DFT results

DFT-r2SCAN gives 1T-ZrTe₂ (space group #164) a net moment of 0.00 μB/formula unit.
DFT-r2SCAN gives rhombohedral Ba₂CuO₂Br (space group #166) a net moment of 0.00 μB/formula unit.
DFT-HSE06 predicts that tetragonal Fe₃Ir (space group #123) has a net moment of 9.85 μB/formula unit.
r2SCAN+U gives trigonal Ba₃NiSn₂O₉ (space group #164) a net moment of 0.00 μB/formula unit.
MS2 predicts that monoclinic MnPtSe₄ (space group #12) (remark: other calculations of this phase find no net moment) has a net moment of 3.01 μB/formula unit.
r2SCAN+rVV10 predicts that tetragonal K₅Br₄Cl (space group #87) has a net moment of 0.00 μB/formula unit.
r2SCANh gives orthorhombic CsCu₂VSe₄ (space group #40) a net moment of 0.00 μB/formula unit.
PBEsol+SOC gives rhombohedral CoCrF₆ (space group #148) a net moment of 1.00 μB/formula unit.
DFT-PBEsol predicts that hexagonal LaCo₃NiZn (space group #187) (remark: another spin order may be lower) has a net moment of 3.64 μB/formula unit.
DFT-r2SCAN gives MgFeGe (space group Pnma) a net moment of 0.00 μB/formula unit.
DFT-r2SCAN gives hexagonal Hf₅CuPb₃ (space group #193) a net moment of 0.00 μB/formula unit.
DFT-r2SCAN predicts that Na2AlOsO6 (space group Fm-3m) has a net moment of 0.00 μB/formula unit.
N12 predicts that cubic MnHg₃Se₄ (space group #215) (remark: other calculations of this phase find no net moment) has a net moment of 4.94 μB/formula unit.
DFT-r2SCAN predicts that tetragonal AgCuInGaTe₄ (space group #82) has a net moment of 0.00 μB/formula unit.
r2SCAN+rVV10 gives ZnSiO3 (space group P4/mbm) a net moment of 0.00 μB/formula unit.
DFT-PBE predicts that Li3YSc2Si3 (space group Amm2) has a net moment of 0.00 μB/formula unit.